Simulation summary

InGaAlSb₃ [P3m1, trigonal] by PET-OMat-S (machine-learned potential) => volume of the conventional unit cell 193.4 Å³, number of atoms in the cell 6, volume per atom 32.23 Å³
chromium disilicide [P6₄22, hexagonal] by PBEsol => volume of the conventional unit cell 104.3 Å³, number of atoms in the cell 9
InGa₄YN₆ [P3m1, trigonal] by PBEsol => volume of the conventional unit cell 156.5 Å³, number of formula units Z 1
MnFe [Cmmm, orthorhombic] by r2SCAN (remark: doubtful) => volume of the conventional unit cell (Z = 6) 162.3 Å³, volume per atom 13.52 Å³